Simulation summary

compound & system & theory & remark & result \\
\hline
H interstitial at the TiSi/Si interface with TiSi(001) ∥ Si(111) & 1.95×10¹⁴ per cm² & DFT-HSE06 & the contact is strongly strained; an idealized interface; the same calculation in r2SCAN failed its lab check & segregation energy relative to bulk silicon -1.48 eV; segregation energy from bulk TiSi -0.01 eV; partitioning energy (bulk TiSi minus bulk Si) -1.47 eV \\
C_Si at the WSi2(110)/Si(001) interface & 1.12×10¹⁴ per cm² & DFT-HSE06 & another sort of site lies lower; an idealized interface; the same calculation in r2SCAN failed its lab check & segregation energy relative to bulk silicon -0.75 eV; segregation energy from bulk WSi2 -3.12 eV; partitioning energy (bulk WSi2 minus bulk Si) 2.36 eV; ΔSBH for electrons (doped − undoped) -0.06 eV \\
As substituting for P at the Au(001)/InP(001) interface & 0.72×10¹⁴ per cm² & DFT-r2SCAN & an idealized interface; this method failed its lab check on Si and Ge & segregation energy from bulk InP -0.06 eV; ΔSBH for electrons (doped − undoped) -0.01 eV \\
C replacing Ge or Si at the interface between Si0.5Ge0.5 and the Si(110) substrate & 1.19×10¹⁴ per cm² & DFT-HSE06 & the alloy is an ordered stand-in & segregation energy relative to bulk silicon -0.09 eV; segregation energy from bulk Si0.5Ge0.5 -0.12 eV; partitioning energy (bulk Si0.5Ge0.5 minus bulk Si) 0.02 eV; band offset shift (Si0.5Ge0.5 − Si) 0.00 eV \\
As_Si at the WSi2(110)/Si(001) interface & 1.12×10¹⁴ per cm² & DFT-r2SCAN & a nearly equal site gives another shift; the reference site may not be converged; an idealized interface; this method failed its lab check & segregation energy relative to bulk silicon -0.76 eV; segregation energy from bulk WSi2 -1.45 eV; partitioning energy (bulk WSi2 minus bulk Si) 0.69 eV \\
C in place of Si at the interface of Y3Si5(0001) on Si(111) & 0.65×10¹⁴ per cm² & DFT-r2SCAN & another sort of site lies lower; an idealized interface; this method failed its lab check & segregation energy relative to bulk silicon -0.06 eV; segregation energy from bulk Y3Si5 -0.63 eV; ΔSBH for electrons (doped − undoped) 0.01 eV \\
GaP/Si(001) heterojunction with Sb replacing an interfacial Si atom & 1.69×10¹⁴ per cm² & DFT-HSE06 & - & segregation energy relative to bulk silicon 0.02 eV \\
As replacing Ge or Si at the interface between Si0.75Ge0.25 and the Si(001) substrate & 0.84×10¹⁴ per cm² & DFT-r2SCAN & the alloy is an ordered stand-in & segregation energy relative to bulk silicon -0.02 eV; segregation energy from bulk Si0.75Ge0.25 0.03 eV \\
InAs on GaSb(001) with H incorporated interstitially at the interface & 1.33×10¹⁴ per cm² & DFT-HSE06 & - & segregation energy from bulk GaSb -0.02 eV; segregation energy from bulk InAs -0.04 eV; E(dopant in InAs) − E(dopant in GaSb) 0.03 eV \\
substitutional Sn on the Si site at the C49-TiSi2(021)/Si(110) interface & 1.19×10¹⁴ per cm² & DFT-r2SCAN & the contact is strongly strained; an idealized interface; this method failed its lab check & segregation energy relative to bulk silicon -0.64 eV; dopant segregation energy, C49-TiSi2 bulk to interface -1.08 eV; redistribution energy of the dopant from bulk Si into bulk C49-TiSi2 0.45 eV \\
lanthanum impurity on the Si site at a graded Si(001)/SiO2 interface & 0.42×10¹⁴ per cm² & DFT-r2SCAN & a nearly equal site gives another shift; an idealized interface; this method failed its lab check & segregation energy relative to bulk silicon -2.55 eV \\
Zn in place of Ga at the interface of Pd(001) on GaN(0001) & 0.71×10¹⁴ per cm² & DFT-r2SCAN & the reference site may not be converged; an idealized interface; this method failed its lab check on Si and Ge & segregation energy from bulk GaN -0.71 eV \\